DFT results

HgCdTe2 [R3m], (10-14) surface, ending in half a plane of HgCd over 2 Te, from the bulk band edges | r2SCAN+rVV10 | surface ionization energy: 5.08 eV
Si3C [P-3m1], +2% uniaxial strain along [11-20] | DFT-PBEsol | volume: 14.6 Å³/atom